At the r²SCAN+rVV10 level, Nd1 Se2 Tl1 (space group #166) shows a K0 of 43 GPa.
According to DFT (r2SCAN), Au1 Fe4 Pd5 (space group #123) (remark: metallic, and in good metals electrons carry most of the heat) has a Pugh's ductility index (B/G) of 2.89, a compressional wave velocity of 4.79 km s⁻¹, a vt of 2.33 km s⁻¹, a Debye sound velocity vD of 2.62 km s⁻¹, a Debye temperature of 321 K and a minimal lattice thermal conductivity (k_min) of 0.89 W m-1 K-1.
At the r²SCAN+rVV10 level, Mn3 Pt1 S8 (space group #166) (calculated at 600 K) shows a percentage ratio of third-order to harmonic forces under classical thermal sampling of 23 and a percentage contribution of tunneling to thermal conductivity of 2.
At the DFT (r2SCAN) level, Ba1 Ca8 Sr4 (space group #12) shows an elastic constant C46 of -0.4 GPa.